First-principles data

Ti4Ni2Pt3 (C2/m); r2SCAN; states at Fermi level with spin-orbit coupling 0.79 per eV per atom; cohesive energy with spin-orbit coupling 5.53 eV/atom
intermetallic WPd<sub>5</sub>Au<sub>4</sub> (P4/mmm); r2SCAN; states at Fermi level with spin-orbit coupling 0.51 per eV per atom
platinum silver boride (Pt<sub>3</sub>AgB) (C2/m); r2SCAN; states at Fermi level with spin-orbit coupling 0.35 per eV per atom
Sc<sub>4</sub>C<sub>2</sub>Bi (R-3m); r2SCAN; states at Fermi level with spin-orbit coupling 0.30 per eV per atom
hafnium tin boride (Hf<sub>3</sub>SnB) (Cmcm); r2SCAN; states at Fermi level with spin-orbit coupling 0.45 per eV per atom
manganese gold germanide (MnAu<sub>6</sub>Ge) (I4/mmm); r2SCAN; states at Fermi level with spin-orbit coupling 0.32 per eV per atom
Pt7InP2 (I4/mmm); r2SCAN; states at Fermi level with spin-orbit coupling 0.25 per eV per atom
intermetallic Ca<sub>5</sub>RhAu<sub>4</sub> (P4/mmm); r2SCAN; states at Fermi level with spin-orbit coupling 0.51 per eV per atom
lanthanum zirconium antimonide (LaZrSb) (P4/nmm); r²SCAN+rVV10; states at Fermi level with spin-orbit coupling 0.53 per eV per atom
FeIrSe4 (P21/c); r2SCAN; states at Fermi level with spin-orbit coupling 0.17 per eV per atom
hafnium zirconium nitride (Hf<sub>12</sub>ZrN<sub>7</sub>) (R-3); r2SCAN; states at Fermi level with spin-orbit coupling 0.60 per eV per atom; cohesive energy with spin-orbit coupling 6.90 eV/atom
Sc8CP3Te4 (R-3m); r2SCAN; states at Fermi level with spin-orbit coupling 0.41 per eV per atom
intermetallic Ta<sub>2</sub>Rh<sub>5</sub>Pt (Pbam); r2SCAN; states at Fermi level with spin-orbit coupling 0.54 per eV per atom; cohesive energy with spin-orbit coupling 6.50 eV/atom
α-ThSi2-type AmSi<sub>2</sub>; r2SCAN; states at Fermi level with spin-orbit coupling 0.26 per eV per atom
platinum selenide (PtSe<sub>2</sub>) (Cmcm); r2SCAN; states at Fermi level with spin-orbit coupling 0.31 per eV per atom
gold aluminum phosphide (Au<sub>4</sub>AlP<sub>10</sub>) (R3m); r2SCAN; states at Fermi level with spin-orbit coupling 0.22 per eV per atom